With r2SCAN meta-GGA, we obtain for Li2ZnGeSe4 (Pc) an elastic constant (C44) of 19.7 GPa, an elastic constant (C55) of 18.4 GPa, an elastic constant (C66) of 14.2 GPa, an elastic constant (C15) of 0.1 GPa, an elastic constant (C25) of -0.3 GPa and an elastic constant (C35) of 0.8 GPa.
With r2SCAN+rVV10, we obtain for CsSeO₂F (#11) an energy above hull of 31 meV/atom, a cohesive energy of 3.71 eV/atom and a density of 4.00 g/cm³.
With HSE06 hybrid DFT, we obtain for an aluminum–carbon defect pair (Al_Si–C_Si) in 3C-carborundum (#216) a net spin moment (charge +1) of 0 μB, a net spin moment (charge 0) of 1 μB and a net spin moment (charge -1) of 0 μB.
With r2SCAN meta-GGA, we obtain for Ca₃CoN₃ (#176) a shear modulus of 51.7 GPa, a Young's modulus of 129 GPa, a Poisson ratio of 0.25, a density of 3.33 g/cm³, a hydrostatic bulk modulus of 84.0 GPa and a universal anisotropy index of 0.05.
Calculations on a neutral palladium antisite on the bismuth site (Pd_Bi) in Bi₂Pd (#205) (24-atom cell, Bi-rich) with DFT (PBEsol) yield a defect formation energy of 1.69 eV.
With r2SCAN+SOC, we obtain for Y2S (P63mc) (on the lattice of Sc2S) a density of states within about 0.2 eV of the Fermi level of 0.544 states/eV per atom.
With DFT (PBEsol), we obtain for MgPtNiIn (F-43m) (at 4 GPa) a density of states within about 0.2 eV of the Fermi level of 0.496 states/eV per atom and a mean Fermi velocity of 6.828 10⁵ m/s.
With r2SCAN+U, we obtain for MnTi(PO4)2 (P21/m) a mean Bader basin volume (Mn) of 10.3 Å³, a mean Bader basin volume (Ti) of 7.2 Å³, a mean Bader basin volume (P) of 2.8 Å³ and a mean Bader basin volume (O) of 15.3 Å³.